When an indium-site vacancy (VIn) in monoclinic Cu2In2Se3S (C2) is calculated with r2SCAN with HSE06 band edges (remark: further charges may be stable), the acceptor ionization energy (0/1-) is 0.14 eV, the (0/1-) thermodynamic transition level below the conduction band edge is 0.74 eV, the (1-/3-) thermodynamic transition level above the valence band edge is 0.69 eV and the (1-/3-) thermodynamic transition level below the conduction band edge is 0.19 eV.

When interstitial Na in NaPrTe2 (Fd-3m) is calculated with HSE06 (remark: 4f levels left out), the (1+/0) thermodynamic transition level above the valence band edge is 1.60 eV and the donor ionization energy (1+/0) is 0.02 eV.

We ran HSE06 on a substitutional lanthanum impurity at the strontium site (LaSr) in rock-salt SrO (Fm-3m) (remark: further charges may be stable) and found that its (1+/0) thermodynamic transition level above the valence band edge is 4.77 eV and its donor ionization energy (1+/0) is 0.02 eV.

When Ga on Ge's site in amorphous GeO2 (mean over sites) is calculated with HSE06 (remark: this method failed its lab check; a learned potential made the glass; only 3 of 6 sites gave a value; often metastable; the carrier often lies away from the defect), the (1-/2-) thermodynamic transition level above the valence band edge is 6.12 eV and the (1-/2-) thermodynamic transition level below the conduction band edge is -0.97 eV.